Computed values

With r²SCAN, we obtain for tetragonal mercury monoxide (remark: metallic, and in good metals electrons carry most of the heat) a bulk over shear modulus of 10.5, a longitudinal sound speed of 3.42 km/s, a transverse sound speed of 1.00 km/s, a mean sound speed of 1.14 km/s, a Debye temperature of 139 K and a minimum lattice thermal conductivity of 0.51 W/(m K).
With r²SCAN, we obtain for intermetallic Ta₃Mo₅ (Immm) an interband ε2 (3 eV) of 20 and an interband ε2 (5 eV) of 19.
Calculations on α-diarsenic tritelluride with HSE06+D3 yield a lowest optical phonon at the zone centre (negative if imaginary) of 37.70 cm⁻¹.
With r²SCAN, we obtain for intermetallic PmNiGa₃ (I4mm) (remark: 4f moments left out) a net magnetic moment of 0.00 μB/atom.
With r2SCAN+D3(BJ), we obtain for BiSI (C2/m) a lowest optical phonon at the zone centre (negative if imaginary) of 41.72 cm⁻¹.
With r2SCAN with HSE06 band edges, we obtain for a Cl atom occupying an O lattice site (ClO) in tellurium(IV) oxide (TeO₂) (Fdd2) a zero phonon line (hole capture at charge 0) of 2.84 eV, a relaxation energy (hole capture at charge 0) of 1.34 eV, a mean phonon energy (hole capture at charge 0) of 38 meV, a lower bound on the Huang Rhys factor (hole capture at charge 0) of 35.1, a classical barrier to nonradiative capture (hole capture at charge 0) of 0.42 eV and an emission peak if radiative (hole capture at charge 0) of 1.50 eV.
Calculations on AlBNP (P3m1) (+1.5% biaxial strain in the (0001) plane, other dimensions held) with GGA-PBEsol yield an energy relative to the unstrained cell of 6.932 meV/atom and a mean in-plane stress, positive in tension of 6.347 GPa.
With GGA-PBEsol, we obtain for neutral Ge on the Si site (GeSi) in ordered Sn₀.₁₂₅Ge₀.₇₅Si₀.₁₂₅ (Amm2) (32-atom supercell, elemental reference states) a formation energy of -0.08 eV.
Calculations on melt-quenched amorphous HfO₂–Ta₂O₅ (68.4 mol% HfO₂, 31.6 mol% Ta₂O₅) with r2SCAN+rVV10 (remark: a learned potential made the glass) yield a density of 8.72 g/cm³.
Calculations on a self-trapped electron in strontium indium tantalum oxide Sr₂InTaO₆ (C2/m) with r²SCAN yield a trapping energy of 0.34 eV, a level below conduction band of 1.38 eV and a distortion energy of 1.04 eV.
With r2SCAN+rVV10, we obtain for the YMg (110)/As₂Te₃ (201) interface (remark: this method failed a lab check: work of separation) a work of separation of 2.12 J/m².
Calculations on intermetallic Ba₄RhAu₂ (C2/m) with r²SCAN yield a resistivity times mean free path along worst axis of 35.4 ×10⁻¹⁶ Ω m² and a spin polarisation of current of 3 %.
With HSE06 + spin-orbit coupling, we obtain for InTeSe₃ (P2₁/m) a undoped Seebeck coefficient (300 K) of 1 μV/K, a undoped Seebeck coefficient (600 K) of 6 μV/K and a undoped Seebeck coefficient (900 K) of 13 μV/K.
Calculations on the nickel platinum germanide NiPt₂Ge₄ (R3̄m) with r²SCAN yield a shear modulus of 41.0 GPa, a Young's modulus of 112 GPa, a Poisson ratio of 0.37, a density of 10.6 g/cm³, a hydrostatic bulk modulus of 140 GPa and a universal anisotropy index of 0.78.
With HSE, we obtain for intermetallic MgY₄Ga₃ (P4/mmm) a density of states within about 0.2 eV of the Fermi level of 0.457 states/eV per atom.
Calculations on intermetallic Y₂MgIr₂ (Immm) with r²SCAN yield a mean interband ε2 from 800 to 2500 nm of 28.